FeLaN2 [P3_121], at 300 K by DFT (r2SCAN) → lattice thermal conductivity (a) 7.4 W/(m K), lattice thermal conductivity (b) 7.4 W/(m K), lattice thermal conductivity (c) 9.0 W/(m K)
PdY2O4 [Pbca], at 300 K by DFT (r2SCAN) → lattice thermal conductivity 8.4 W/(m K), isotopically pure lattice thermal conductivity 8.5 W/(m K), lattice thermal conductivity in 100 nm grains 6.3 W/(m K), lattice thermal diffusivity 3.3 mm²/s, isochoric heat capacity 2.53 MJ/(m³ K), heat capacity weighted anharmonic linewidth percent of frequency 1.9
normal spinel magnesium gallium oxide, at 300 K by DFT (r2SCAN) → lattice thermal conductivity 22 W/(m K), isotopically pure lattice thermal conductivity 23 W/(m K), lattice thermal conductivity in 100 nm grains 9.7 W/(m K), lattice thermal diffusivity 7.6 mm²/s, isochoric heat capacity 2.95 MJ/(m³ K), heat capacity weighted anharmonic linewidth percent of frequency 1.4 [lab value: thermal conductivity 16.26 W/(m K) (spinel, single crystal, 298 K)]
La4N2Te3 [C2/m], at 600 K by r2SCAN+rVV10 → lattice thermal conductivity 1.0 W/(m K), isotopically pure lattice thermal conductivity 1.0 W/(m K), lattice thermal conductivity in 100 nm grains 0.93 W/(m K), lattice thermal diffusivity 0.74 mm²/s, isochoric heat capacity 1.41 MJ/(m³ K), heat capacity weighted anharmonic linewidth percent of frequency 3.7
Mn2CaO4 marokite, at 300 K by r2SCAN+U → lattice thermal conductivity 6.0 W/(m K), isotopically pure lattice thermal conductivity 6.0 W/(m K), lattice thermal conductivity in 100 nm grains 4.4 W/(m K), lattice thermal diffusivity 2.0 mm²/s, isochoric heat capacity 2.93 MJ/(m³ K), heat capacity weighted anharmonic linewidth percent of frequency 1.9
K2SnAs2S6 [P-3], at 300 K by r2SCAN+rVV10 → lattice thermal conductivity (a) 2.0 W/(m K), lattice thermal conductivity (b) 2.0 W/(m K), lattice thermal conductivity (c) 0.81 W/(m K)
PtBa3Se2 [Immm], at 300 K by r2SCAN+rVV10 → lattice thermal conductivity (a) 3.5 W/(m K), lattice thermal conductivity (b) 4.3 W/(m K), lattice thermal conductivity (c) 3.3 W/(m K)
NiSeO2 [P1], at 300 K by r2SCAN+U → lattice thermal conductivity 3.4 W/(m K), isotopically pure lattice thermal conductivity 3.4 W/(m K), lattice thermal conductivity in 100 nm grains 2.4 W/(m K), lattice thermal diffusivity 1.4 mm²/s, isochoric heat capacity 2.34 MJ/(m³ K), heat capacity weighted anharmonic linewidth percent of frequency 3.0
TiSrTeO6 [P-31c], at 600 K by DFT (r2SCAN) → lattice thermal conductivity (a) 3.5 W/(m K), lattice thermal conductivity (b) 3.5 W/(m K), lattice thermal conductivity (c) 2.0 W/(m K)
MgBe2Se3 [Cc], at 600 K by DFT (r2SCAN) → lattice thermal conductivity (a) 8.9 W/(m K), lattice thermal conductivity (b) 8.5 W/(m K), lattice thermal conductivity (c) 8.7 W/(m K)
Ba2SrIn2O6 [I4/mmm], at 300 K by DFT (r2SCAN) → lattice thermal conductivity 2.3 W/(m K), isotopically pure lattice thermal conductivity 2.3 W/(m K), lattice thermal conductivity in 100 nm grains 1.9 W/(m K), lattice thermal diffusivity 1.0 mm²/s, isochoric heat capacity 2.16 MJ/(m³ K), heat capacity weighted anharmonic linewidth percent of frequency 5.4
monoclinic YLiO2 [P2_1/c], at 600 K by DFT (r2SCAN) → lattice thermal conductivity 3.6 W/(m K), isotopically pure lattice thermal conductivity 3.6 W/(m K), lattice thermal conductivity in 100 nm grains 3.0 W/(m K), lattice thermal diffusivity 1.2 mm²/s, isochoric heat capacity 2.99 MJ/(m³ K), heat capacity weighted anharmonic linewidth percent of frequency 5.0
SnGa4Sb2Te [I-42m], at 300 K by r2SCAN+rVV10 → lattice thermal conductivity 14 W/(m K), isotopically pure lattice thermal conductivity 15 W/(m K), lattice thermal conductivity in 100 nm grains 5.8 W/(m K), lattice thermal diffusivity 10 mm²/s, isochoric heat capacity 1.37 MJ/(m³ K), heat capacity weighted anharmonic linewidth percent of frequency 0.74
Rb3Sc3ThTe8 [R-3m], at 300 K by r2SCAN+rVV10 → lattice thermal conductivity (a) 1.7 W/(m K), lattice thermal conductivity (b) 1.7 W/(m K), lattice thermal conductivity (c) 1.0 W/(m K)
Ta3LiO8 [P2_1/c], at 300 K by DFT (r2SCAN) → lattice thermal conductivity 3.3 W/(m K), isotopically pure lattice thermal conductivity 3.3 W/(m K), lattice thermal conductivity in 100 nm grains 2.4 W/(m K), lattice thermal diffusivity 1.2 mm²/s, isochoric heat capacity 2.71 MJ/(m³ K), heat capacity weighted anharmonic linewidth percent of frequency 2.7
Ag2MgSiS4 [I-4], at 300 K by DFT (r2SCAN) → lattice thermal conductivity (a) 0.73 W/(m K), lattice thermal conductivity (b) 0.73 W/(m K), lattice thermal conductivity (c) 0.64 W/(m K)